Computed values

Within DFT-r2SCAN, the Ba-Mg-In compound Ba2Mg15In2 (space group R-3m, rhombohedral) is found to have an E_above_hull of 18 meV atom⁻¹, an atomisation energy per atom of 1.95 eV atom⁻¹, a N(E_F) of 0.30 per eV per atom, a bare Sommerfeld coefficient of 13.5 mJ/(mol K²) and a crystal density of 2.89 g/cc. the Ca-Y-Ag-Au compound CaYAgAu (space group F-43m, cubic) was studied in DFT-r2SCAN, where its E_above_hull equals 50 meV atom⁻¹, its atomisation energy per atom equals 3.71 eV atom⁻¹, its N(E_F) equals 0.68 per eV per atom, its bare Sommerfeld coefficient equals 6.36 mJ/(mol K²), its crystal density equals 7.70 g/cc and its formation enthalpy with spin-orbit coupling equals -0.596 eV atom⁻¹. V2Fe3Pt4 (space group C2/m) was studied in DFT-r2SCAN, where its E_above_hull equals 41 meV atom⁻¹, its atomisation energy per atom equals 5.57 eV atom⁻¹, its N(E_F) equals 0.51 per eV per atom, its bare Sommerfeld coefficient equals 10.89 mJ/(mol K²), its crystal density equals 13.89 g/cc and its formation enthalpy with spin-orbit coupling equals -0.442 eV atom⁻¹. Fe3B2 (space group P4/mbm) was studied in DFT-r2SCAN, where its vibrational contribution to the entropy at 50 K equals 1.5 J/(mol K), its vibrational contribution to the entropy at 100 K equals 13.5 J/(mol K), its vibrational contribution to the entropy at 200 K equals 50.0 J/(mol K), its vibrational contribution to the entropy at 298 K equals 84.5 J/(mol K), its vibrational contribution to the entropy at 600 K equals 159.5 J/(mol K) and its vibrational contribution to the entropy at 1000 K equals 220.0 J/(mol K). Tm(SeO3)Cl (space group Pnma, orthorhombic) was studied in DFT-r2SCAN, where its vibrational contribution to the entropy at 50 K equals 18.0 J/(mol K), its vibrational contribution to the entropy at 100 K equals 53.4 J/(mol K), its vibrational contribution to the entropy at 200 K equals 112.8 J/(mol K), its vibrational contribution to the entropy at 298 K equals 157.8 J/(mol K), its vibrational contribution to the entropy at 600 K equals 249.6 J/(mol K) and its vibrational contribution to the entropy at 1000 K equals 322.2 J/(mol K). Within DFT-r2SCAN, the Mg-Cu-Bi compound MgCu4Bi (space group F-43m, cubic) is found to have an E_above_hull of 102 meV atom⁻¹, an atomisation energy per atom of 3.25 eV atom⁻¹, a N(E_F) of 0.27 per eV per atom, a bare Sommerfeld coefficient of 3.78 mJ/(mol K²), a crystal density of 8.83 g/cc and a formation enthalpy with spin-orbit coupling of 0.041 eV atom⁻¹. Within DFT-r2SCAN, Sc4Nb2Si3C3 (space group C2/c, monoclinic) is found to have an E_above_hull of 72 meV atom⁻¹, an atomisation energy per atom of 6.22 eV atom⁻¹, a N(E_F) of 0.39 per eV per atom, a bare Sommerfeld coefficient of 11.0 mJ/(mol K²) and a crystal density of 4.36 g/cc. magnesium rhodium platinum boride (MgRh2PtB) (space group P4/mmm, tetragonal) was studied in DFT-r2SCAN, where its E_above_hull equals 55 meV atom⁻¹, its atomisation energy per atom equals 5.39 eV atom⁻¹, its N(E_F) equals 0.69 per eV per atom, its bare Sommerfeld coefficient equals 8.10 mJ/(mol K²), its crystal density equals 10.52 g/cc and its formation enthalpy with spin-orbit coupling equals -0.488 eV atom⁻¹. Within r²SCAN, harmonic, at constant volume, the Ag-Zn compound AgZn7 (space group Fm-3m, cubic) is found to have an isochoric heat capacity at 298 K from r2SCAN harmonic lattice dynamics of 193.6 J/(mol K). TaTeSe (space group P3m1, trigonal) was studied in r²SCAN+rVV10, where its E_above_hull equals 50 meV atom⁻¹, its atomisation energy per atom equals 5.15 eV atom⁻¹, its N(E_F) equals 0.63 per eV per atom, its bare Sommerfeld coefficient equals 4.44 mJ/(mol K²), its crystal density equals 8.72 g/cc and its formation enthalpy with spin-orbit coupling equals -0.628 eV atom⁻¹. Within harmonic phonons in HSE06 (as a correction to r²SCAN's), PbTi2O6 (space group C2/m) is found to have a vibrational entropy at 298 K (HSE06) of 168.3 J/(mol K), a heat capacity at 298 K in the harmonic approximation (HSE06) of 169.2 J/(mol K), a first phononic band gap edge ratio ω_top/ω_bottom from HSE06 (1 when there is no gap) of 1, a maximum HSE06 phonon frequency at Γ (no NAC) of 751 cm⁻¹, a HSE06 most negative phonon frequency (0 if no imaginary modes) of 0 cm⁻¹ and a lowest zone-center optical phonon frequency (HSE06, imaginary shown as negative) of 102 cm⁻¹. K4LiPa3S8 (space group R-3m) was studied in r²SCAN+rVV10, where its E_above_hull equals 44 meV atom⁻¹, its atomisation energy per atom equals 4.91 eV atom⁻¹, its N(E_F) equals 0.40 per eV per atom, its bare Sommerfeld coefficient equals 14.9 mJ/(mol K²), its crystal density equals 4.48 g/cc and its formation enthalpy with spin-orbit coupling equals -1.749 eV atom⁻¹. the Y-Zn compound YZn12 (space group I4/mmm, tetragonal) was studied in DFT-r2SCAN, where its E_above_hull equals 0.0 meV atom⁻¹, its atomisation energy per atom equals 1.89 eV atom⁻¹, its N(E_F) equals 0.18 per eV per atom, its bare Sommerfeld coefficient equals 5.5 mJ/(mol K²) and its crystal density equals 7.40 g/cc. Within DFT-r2SCAN, amorphous W60Si40 (remark: a learned potential made the glass) is found to have a phonon entropy S_ph (T = 300 K) of 3.64 k_B per atom and a zero-point vibrational energy of 39.7 meV atom⁻¹. YFeIrGe2 (space group I-4m2) was studied in DFT-r2SCAN, where its E_above_hull equals 80 meV atom⁻¹, its atomisation energy per atom equals 5.35 eV atom⁻¹, its N(E_F) equals 0.57 per eV per atom, its bare Sommerfeld coefficient equals 6.70 mJ/(mol K²), its crystal density equals 9.35 g/cc and its formation enthalpy with spin-orbit coupling equals -0.615 eV atom⁻¹. ZrCrP (space group I4/mmm) was studied in DFT-r2SCAN, where its E_above_hull equals 56 meV atom⁻¹, its atomisation energy per atom equals 5.17 eV atom⁻¹, its N(E_F) equals 0.61 per eV per atom, its bare Sommerfeld coefficient equals 4.35 mJ/(mol K²) and its crystal density equals 6.23 g/cc.